r²SCAN gives Hf2SnSb3 in P-4m2 an unscreened intraband plasma energy of 3.66 eV, a lowest unscreened intraband plasma energy over electric-field directions of 2.25 eV, a lowest bulk plasmon energy of 16.73 eV, a solar absorptance at zero transmittance of 48 %, a T_vis of a 10 nm film of 18 % and a width of the hyperbolic frequency range of 0.00 eV.